According to DFT (r2SCAN), YVO2(SeO3)2 (Aem2, no. 39) has a powder d of 13.4 pm/V, a largest d with pump and harmonic polarised alike of 21.8 pm/V and a Miller ratio of 0.275 pm/V.
According to DFT (r2SCAN), ordered AlAs0.5Sb0.5 (Pmn2_1, no. 31) has a longest distance from Sb to its first shell of neighbours of 2.663 Å.
According to DFT (r2SCAN), La8CoRuRh2 (P2/m) has a resistivity times mean free path along worst axis of 34.5 ×10⁻¹⁶ Ω m².
According to DFT (r2SCAN), HfNbAs (Pnma, no. 62) has a formation energy of -0.9 eV/atom.